{"formula": "trigonal Sn2Ge5Si5", "sg": "P3m1, trigonal", "xc": "DFT-PBE", "unit cell volume (12 atoms) [Å³]": 291.2}
{"formula": "cubic Sr2AlRuO6", "sg": "Fm-3m, cubic", "xc": "DFT-r2SCAN", "unit cell volume [Å³]": 456.4, "number of formula units Z": 4}
{"formula": "orthorhombic Ni3Sb", "xc": "DFT-PBEsol", "unit cell volume [Å³]": 99.20, "number of atoms in the cell": 8}
{"formula": "Pt6Cu8SnPb", "sg": "P-1", "xc": "PET-OMat-S (machine-learned potential)", "unit cell volume (16 atoms) [Å³]": 235.6}
{"formula": "PdPtAl4", "sg": "P4/mmm", "xc": "DFT-PBEsol", "unit cell volume (Z = 1) [Å³]": 102.2}
{"formula": "cubic ScMg2Ag", "sg": "F-43m, cubic", "xc": "DFT-r2SCAN", "unit cell volume (16 atoms) [Å³]": 320.0, "volume per atom [Å³]": 20.00}
{"formula": "tetragonal HfZrCO", "sg": "P4/mmm, tetragonal", "xc": "DFT-r2SCAN", "unit cell volume [Å³]": 49.11, "number of formula units Z": 1}
{"formula": "orthorhombic Al4In2PSb5", "sg": "Aem2, orthorhombic", "xc": "DFT-r2SCAN", "unit cell volume [Å³]": 1420, "number of atoms in the cell": 48, "volume per atom [Å³]": 29.58}
{"formula": "monoclinic Cu2InGaO4", "sg": "P2/m, monoclinic", "xc": "r2SCAN+D4", "unit cell volume [Å³]": 97.74, "number of formula units Z": 1}
{"formula": "rhombohedral Sr9Pb3Ir8O36", "sg": "R32, rhombohedral", "xc": "DFT-HSE06", "unit cell volume (hexagonal axes, 168 atoms) [Å³]": 2696}
{"formula": "Li3N", "sg": "P6/mmm", "xc": "DFT-r2SCAN", "unit cell volume (4 atoms) [Å³]": 43.72, "volume per atom [Å³]": 10.93}
{"formula": "MgHg3S3Te", "sg": "Pmn21", "xc": "PET-OMat-S+D3(BJ) (machine-learned potential)", "unit cell volume [Å³]": 433.6, "number of formula units Z": 2}